First-principles data

1. monoclinic Ti4NbN5 in C2/m: DFT-r2SCAN Ti 3d orbital occupancy per atom 2.5, EF-referenced center of mass of the occupied Ti 3d partial DOS -4.10 eV, Nb 4d orbital occupancy per atom 3.5, EF-referenced center of mass of the occupied Nb 4d partial DOS -4.38 eV, N 2p orbital occupancy per atom 4.2, EF-referenced center of mass of the occupied N 2p partial DOS -5.70 eV